| compound | space group | theory | result |
|---|---|---|---|
| KAgGeF6 | P312 | DFT (r2SCAN) | electron effective mass 0.65 m_e |
| TlAgV₂O₆ | C2/c | DFT (r2SCAN) | bulk modulus B 45 GPa |
| NaSnTe2 | I4/mcm | HLE17 | calculated bandgap 0.0 eV |
| Ra₂LuIrO₆ | Fm3̄m | DFT (r2SCAN) | Curie temperature TC 275 K; mean-field estimate of the ordering temperature 348 K; θCW 348 K; magnon bandwidth 123 meV |